Computed values

skutterudite Sn3Ir2Se3 by r²SCAN => number of 5s electrons per tin atom in filled states 1.5, occupied Sn 5s band center relative to the valence band maximum -7.43 eV, number of 5p electrons per tin atom in filled states 2.2, occupied Sn 5p band center relative to the valence band maximum -3.67 eV, number of 5d electrons per iridium atom in filled states 8.0, occupied Ir 5d band center relative to the valence band maximum -2.90 eV
Y5ZrGe3Se3 (10-1) surface (space group Cm) by r²SCAN => ΔE_ads of undissociated H2 at the r²SCAN level -0.33 eV